Al0.375Ga0.625As/Ge heterostructure grown on Ge(110) | HSE06 + SOC (remark: this method failed a lab check: barrier for electrons) | CBO (second layer relative to the first layer) -0.258 eV
Al0.5Ga0.5Sb/GaSb heterostructure grown on In0.125Ga0.875Sb(110) | HSE06 + SOC | CBO (second layer relative to the first layer) -0.441 eV | VBO (first layer relative to the second layer) -0.243 eV | theoretical band gap E_g of the first layer 1.135 eV | theoretical band gap E_g of the second layer 0.451 eV
SrZr0.5Ti0.5O3/SrSn0.25Ti0.75O3 heterostructure grown on SrTiO3(001) | a dielectric-dependent hybrid + SOC (remark: this method failed a lab check: barrier for electrons) | CBO (second layer relative to the first layer) -0.720 eV
β-In0.25Ga1.75O3/β-Al0.25In0.25Ga1.5O3 heterostructure grown on β-In0.25Ga1.75O3(010) | a dielectric-dependent hybrid + SOC | CBO (second layer relative to the first layer) 0.198 eV | theoretical band gap E_g of the first layer 4.75 eV | theoretical band gap E_g of the second layer 4.90 eV
Al0.6875Ga0.3125As/Al0.25Ga0.75As heterostructure grown on GaAs(110) | HSE06 + SOC | CBO (second layer relative to the first layer) -0.076 eV | VBO (first layer relative to the second layer) -0.249 eV | theoretical band gap E_g of the first layer 1.950 eV | theoretical band gap E_g of the second layer 1.624 eV
Mg0.25Zn0.75O/ZnO on ZnO(0001) | HSE06 + SOC | CBO (second layer relative to the first layer) -0.362 eV | theoretical band gap E_g of the first layer 3.037 eV | theoretical band gap E_g of the second layer 2.472 eV
Al0.6875Ga0.3125N/Al0.875Ga0.125N heterostructure grown on Al0.6875Ga0.3125N(0001) | HSE06 + SOC | CBO (second layer relative to the first layer) 0.308 eV | theoretical band gap E_g of the first layer 4.75 eV | theoretical band gap E_g of the second layer 5.16 eV
PbHfO3/La0.5Y0.5ScO3 on PrScO3(001) | a dielectric-dependent hybrid + SOC (remark: this method failed a lab check: barrier for electrons) | CBO (second layer relative to the first layer) 2.023 eV